We ran PBEsol on hexagonal Pt$_{5}$W in No. 189 and found that its elastic constant C33 is 475.6 GPa, its elastic constant C44 is 51.09 GPa, its Poisson's ratio (Hill average) is 0.376, its longitudinal speed of sound in a polycrystal is 4.423 km/s, its transverse speed of sound in a polycrystal is 1.973 km/s and its elastic Debye temperature is 268.5 K.

When titanite (calcium titanium silicate) in No. 15 is calculated with r2SCAN, the energy above hull is 0.0 meV/atom, the cohesive energy is 6.53 eV/atom and the density is 3.54 g/cm³. In experiments on it, the density is 3.53 g/cm³ (titanite, calculated from X-ray cell).

We ran WC on orthorhombic iron tetraboride (uniaxial strain ∥ [010]: +2%) and found that its density of states within about 0.2 eV of the Fermi level is 0.350 states/eV per atom.

When TiNi2Si in P63/mmc is calculated with PET-OMat-S (machine-learned potential), the bulk modulus is 186 GPa.

We ran r2SCAN on cubic PdRhFe$_{4}$ in No. 216 and found that its volume is 12.9 Å³/atom.

We ran HSE06+D3 on monoclinic ZrHfSeO$_{5}$ in No. 6 (uniaxial strain ∥ [010]: -0.5%) and found that its longest distance from Hf to its first shell of neighbours is 2.195 Å and its mean transverse strain is 0.229 %.

When the tetragonal AlPdRhZr(100) surface in No. 119 (8.3-Å-thick slab) is calculated with r2SCAN, the density of states within about 0.2 eV of the Fermi level is 0.588 states/eV per atom.

We ran HSE06 on holes in SmMgIn in P-62m and found that its Seebeck coefficient at 600 K (doping 1e+18 per cm³) is -18 μV/K, its Seebeck coefficient at 600 K (doping 1e+19 per cm³) is -18 μV/K, its Seebeck coefficient at 600 K (doping 1e+20 per cm³) is -17 μV/K and its Seebeck coefficient at 600 K (doping 1e+21 per cm³) is 34 μV/K.

We ran PBEsol on orthorhombic Y$_{2}$ScN$_{3}$ in No. 71 and found that its density is 5.516 g/cm³, its mean distance to the nearest neighbour is 2.330 Å, its lattice constant a is 3.341 Å, its lattice constant b is 4.751 Å, its lattice constant c is 10.04 Å and its mean distance from the Y site to its 6 nearest neighbours is 2.390 Å.

When monoclinic C$_{13}$H$_{15}$CuN$_{3}$O$_{5}$ in No. 7 is calculated with r2SCAN+rVV10, the elastic constant (C46) is 0.3 GPa.

We ran HSE06+SOC on electrons in rhombohedral InMg$_{2}$BiO$_{6}$ in No. 146 and found that its Seebeck coefficient at 300 K (doping 1e+18 per cm³) is -359 μV/K, its Seebeck coefficient at 300 K (doping 1e+19 per cm³) is -174 μV/K and its Seebeck coefficient at 300 K (doping 1e+20 per cm³) is -51 μV/K.

When NbMn2P12 in C2/c is calculated with r2SCAN, the Neel temperature is 41 K, the mean field temperature is 95 K, the Curie Weiss temperature is -96 K, the magnon bandwidth is 69 meV, the fastest magnon speed is 54 km/s and the slowest magnon speed is 13 km/s.

We ran r2SCAN on rhombohedral Ta$_{3}$TiSc$_{3}$N$_{8}$ in No. 166 and found that its colour CIELAB (L*) is 57, its colour CIELAB (a*) is 32, its colour CIELAB (b*) is -5 and its colour CIELAB (C*) is 33.

We ran r2SCAN on TbHSe in P-6m2 and found that its formation energy is -1.69 eV/atom.

We ran HSE06 on the Ge 3d5/2 core level of C54 titanium digermanide and found that its binding energy from the Fermi level is 28.64 eV.

When tetragonal CoNiGeO$_{4}$ in No. 91 is calculated with r2SCAN+U, the energy above hull is 0.0 meV/atom and the density is 5.86 g/cm³.